Simulation summary

At the r2SCAN meta-GGA level, RhTi2 (No. 63) (remark: metallic, and in good metals electrons carry most of the heat) shows a bulk/shear modulus ratio of 2.53, a longitudinal sound velocity of 5.97 km s⁻¹, a transverse sound velocity of 3.04 km s⁻¹, a mean sound speed of 3.40 km s⁻¹, a θ_Debye of 409 K and a κ_min of 1.1 W/m·K. In the lab, RhTi2 (phase not stated) shows a Debye temperature of 478 K (calorimetric).

At the r2SCAN meta-GGA level, Pd9Zr2Hf (No. 123) (remark: metallic, and in good metals electrons carry most of the heat) shows a bulk/shear modulus ratio of 2.32, a longitudinal sound velocity of 5.11 km s⁻¹, a transverse sound velocity of 2.67 km s⁻¹, a mean sound speed of 2.99 km s⁻¹, a θ_Debye of 354 K and a κ_min of 0.92 W/m·K.

At the r2SCAN meta-GGA level, Ir2V5Nb (No. 115) (remark: metallic, and in good metals electrons carry most of the heat) shows a bulk/shear modulus ratio of 1.98, a longitudinal sound velocity of 6.23 km s⁻¹, a transverse sound velocity of 3.42 km s⁻¹, a mean sound speed of 3.82 km s⁻¹, a θ_Debye of 470 K and a κ_min of 1.2 W/m·K.

According to r2SCAN meta-GGA, Al2Sc6C (No. 225) (remark: metallic, and in good metals electrons carry most of the heat) has a bulk/shear modulus ratio of 1.36, a longitudinal sound velocity of 7.06 km s⁻¹, a transverse sound velocity of 4.30 km s⁻¹, a mean sound speed of 4.75 km s⁻¹, a θ_Debye of 522 K and a κ_min of 1.2 W/m·K.

According to r2SCAN+rVV10, NH4B6PO10(OH)4·H2O (P-1) has a bulk/shear modulus ratio of 1.62, a longitudinal sound velocity of 4.97 km s⁻¹, a transverse sound velocity of 2.90 km s⁻¹, a mean sound speed of 3.21 km s⁻¹, a θ_Debye of 458 K and a κ_min of 1.4 W/m·K.

According to r2SCAN meta-GGA, Nb3MgBi6O18 (No. 1) has a bulk/shear modulus ratio of 1.43, a longitudinal sound velocity of 4.16 km s⁻¹, a transverse sound velocity of 2.50 km s⁻¹, a mean sound speed of 2.77 km s⁻¹, a θ_Debye of 343 K and a κ_min of 0.88 W/m·K.

At the r2SCAN meta-GGA level, Rh4Y3Ge4 (No. 71) (remark: metallic, and in good metals electrons carry most of the heat) shows a bulk/shear modulus ratio of 2.19, a longitudinal sound velocity of 5.30 km s⁻¹, a transverse sound velocity of 2.82 km s⁻¹, a mean sound speed of 3.15 km s⁻¹, a θ_Debye of 359 K and a κ_min of 0.89 W/m·K.

According to r2SCAN meta-GGA, Bi2ZnTi5 (No. 140) (remark: metallic, and in good metals electrons carry most of the heat) has a bulk/shear modulus ratio of 1.68, a longitudinal sound velocity of 4.76 km s⁻¹, a transverse sound velocity of 2.74 km s⁻¹, a mean sound speed of 3.04 km s⁻¹, a θ_Debye of 342 K and a κ_min of 0.81 W/m·K.

At the r2SCAN+rVV10 level, AlAgSe2 (No. 84) shows a bulk/shear modulus ratio of 2.34, a longitudinal sound velocity of 2.36 km s⁻¹, a transverse sound velocity of 1.23 km s⁻¹, a mean sound speed of 1.38 km s⁻¹, a θ_Debye of 135 K and a κ_min of 0.29 W/m·K.

At the r2SCAN+U level, Sn2Fe10NiBa2O22 (No. 164) shows a bulk/shear modulus ratio of 2.15, a longitudinal sound velocity of 6.51 km s⁻¹, a transverse sound velocity of 3.49 km s⁻¹, a mean sound speed of 3.89 km s⁻¹, a θ_Debye of 509 K and a κ_min of 1.4 W/m·K.

At the r2SCAN meta-GGA level, Ba3Mg2In9 (Immm) (remark: metallic, and in good metals electrons carry most of the heat) shows a bulk/shear modulus ratio of 1.81, a longitudinal sound velocity of 3.31 km s⁻¹, a transverse sound velocity of 1.87 km s⁻¹, a mean sound speed of 2.08 km s⁻¹, a θ_Debye of 201 K and a κ_min of 0.41 W/m·K.

At the r2SCAN+rVV10 level, YLaSb2 (No. 166) (remark: metallic, and in good metals electrons carry most of the heat) shows a bulk/shear modulus ratio of 1.69, a longitudinal sound velocity of 4.24 km s⁻¹, a transverse sound velocity of 2.44 km s⁻¹, a mean sound speed of 2.71 km s⁻¹, a θ_Debye of 254 K and a κ_min of 0.50 W/m·K.

At the r2SCAN meta-GGA level, Y2CuGaGe2 (Pmm2) (remark: metallic, and in good metals electrons carry most of the heat) shows a bulk/shear modulus ratio of 1.43, a longitudinal sound velocity of 5.31 km s⁻¹, a transverse sound velocity of 3.20 km s⁻¹, a mean sound speed of 3.53 km s⁻¹, a θ_Debye of 388 K and a κ_min of 0.89 W/m·K.

At the r2SCAN meta-GGA level, SnTiSc (No. 129) (remark: metallic, and in good metals electrons carry most of the heat) shows a bulk/shear modulus ratio of 2.10, a longitudinal sound velocity of 5.14 km s⁻¹, a transverse sound velocity of 2.77 km s⁻¹, a mean sound speed of 3.10 km s⁻¹, a θ_Debye of 331 K and a κ_min of 0.77 W/m·K.

At the r2SCAN+rVV10 level, C10H10Br6N2O2U (No. 2) shows a bulk/shear modulus ratio of 2.78, a longitudinal sound velocity of 2.46 km s⁻¹, a transverse sound velocity of 1.21 km s⁻¹, a mean sound speed of 1.36 km s⁻¹, a θ_Debye of 163 K and a κ_min of 0.44 W/m·K.

According to r2SCAN meta-GGA, Pb3TeO4I2 (No. 38) has a bulk/shear modulus ratio of 1.91, a longitudinal sound velocity of 3.10 km s⁻¹, a transverse sound velocity of 1.72 km s⁻¹, a mean sound speed of 1.92 km s⁻¹, a θ_Debye of 201 K and a κ_min of 0.45 W/m·K.

According to r2SCAN meta-GGA, Y5CS4 (No. 139) (remark: metallic, and in good metals electrons carry most of the heat) has a bulk/shear modulus ratio of 1.56, a longitudinal sound velocity of 6.17 km s⁻¹, a transverse sound velocity of 3.63 km s⁻¹, a mean sound speed of 4.02 km s⁻¹, a θ_Debye of 438 K and a κ_min of 1.0 W/m·K.

According to r2SCAN meta-GGA, La2Co3IrSi4 (P-4m2) (remark: metallic, and in good metals electrons carry most of the heat) has a bulk/shear modulus ratio of 1.46, a longitudinal sound velocity of 5.61 km s⁻¹, a transverse sound velocity of 3.36 km s⁻¹, a mean sound speed of 3.72 km s⁻¹, a θ_Debye of 434 K and a κ_min of 1.1 W/m·K.

According to r2SCAN+U, FeBa3Sb2O6 (No. 12) (remark: metallic, and in good metals electrons carry most of the heat) has a bulk/shear modulus ratio of 1.69, a longitudinal sound velocity of 4.63 km s⁻¹, a transverse sound velocity of 2.66 km s⁻¹, a mean sound speed of 2.96 km s⁻¹, a θ_Debye of 340 K and a κ_min of 0.82 W/m·K.

According to r2SCAN meta-GGA, CaCN2 (No. 62) has a bulk/shear modulus ratio of 2.41, a longitudinal sound velocity of 6.54 km s⁻¹, a transverse sound velocity of 3.38 km s⁻¹, a mean sound speed of 3.78 km s⁻¹, a θ_Debye of 467 K and a κ_min of 1.3 W/m·K.

According to r2SCAN+rVV10, C16H22N2 (No. 2) has a bulk/shear modulus ratio of 2.45, a longitudinal sound velocity of 3.99 km s⁻¹, a transverse sound velocity of 2.05 km s⁻¹, a mean sound speed of 2.30 km s⁻¹, a θ_Debye of 342 K and a κ_min of 1.1 W/m·K.

At the r2SCAN meta-GGA level, Ti3PdPt2Zn2Al (Amm2) (remark: metallic, and in good metals electrons carry most of the heat) shows a bulk/shear modulus ratio of 2.12, a longitudinal sound velocity of 5.26 km s⁻¹, a transverse sound velocity of 2.83 km s⁻¹, a mean sound speed of 3.16 km s⁻¹, a θ_Debye of 381 K and a κ_min of 1.0 W/m·K.

At the r2SCAN meta-GGA level, Zr5Pb3Sb (P63/mcm) (remark: metallic, and in good metals electrons carry most of the heat) shows a bulk/shear modulus ratio of 1.67, a longitudinal sound velocity of 4.44 km s⁻¹, a transverse sound velocity of 2.56 km s⁻¹, a mean sound speed of 2.84 km s⁻¹, a θ_Debye of 297 K and a κ_min of 0.65 W/m·K.

According to r2SCAN meta-GGA, Bi2Ba4O9 (No. 2) has a bulk/shear modulus ratio of 2.72, a longitudinal sound velocity of 3.90 km s⁻¹, a transverse sound velocity of 1.94 km s⁻¹, a mean sound speed of 2.18 km s⁻¹, a θ_Debye of 249 K and a κ_min of 0.64 W/m·K.